When Rb₂LiCrF₆ (Fm-3m, no. 225) is calculated with r2SCAN+U, the cell volume V (40 atoms) is 544.0 Å³ and the volume per atom is 13.60 Å³.
We ran r2SCAN+rVV10 on C13H9AuCl3N (P-1) and found that its cell volume V is 644.2 Å³, its number of formula units Z is 2 and its volume per atom is 11.93 Å³.